DFT results

At the r2SCAN level, Zr2InAl2 (space group P4/mbm) shows a density of states at the Fermi level of 0.40 per eV per atom. At the mBEEF level, Pd₂B (space group I4/mcm, #140) shows an E_f of -0.12 eV per atom. At the r2SCAN level, NiRh6Pt (space group C2/m) shows a total DOS at the Fermi energy calculated with SOC of 1.29 per eV per atom and a SOC-corrected cohesive energy of 5.15 eV per atom. At the r²SCAN+rVV10 level, SrLaAgTe₃ (space group Cmcm, #63) (remark: has imaginary modes) shows a frequency of the most unstable phonon mode of -15 cm-1, a maximum phonon frequency of 164 cm-1 and a highest zone-centre LO frequency of 164 cm-1. At the r2SCAN level, lead vanadate fluorapatite (Pb₅V₃O₁₂F) shows an energy separation ΔE to the next valence band of 0.00 eV. According to r²SCAN+rVV10, C₇H₉FO₃ (space group P2₁2₁2₁, #19) has an a-axis hole effective mass of 12 m_0. At the PBEsol level, AuCrO2 (space group Cmcm) shows a crystallographic density D_x of 10.08 g/cm3, a mean nearest-neighbour distance of 2.003 Å, an a of 2.979 Å, a lattice constant b of 5.014 Å, a unit-cell edge length c of 12.40 Å and an average Au-site bond length (2 nearest neighbors) of 2.089 Å. At the r²SCAN+rVV10 shifted to the HSE06 gap level, C6H6N4S4 (space group C2/c) shows a photon energy at which the direct absorption coefficient reaches 1 μm⁻¹ of 4.42 eV, a calculated absorption onset energy minus bandgap of 0.04 eV, a photon energy at which the direct absorption coefficient reaches 10 μm⁻¹ of 4.54 eV, a direct absorption coefficient at 589 nm of 0.00 per μm and an ideal solar conversion efficiency of a 0.5 micron thick PV cell without phonon-assisted absorption of 0.0 %.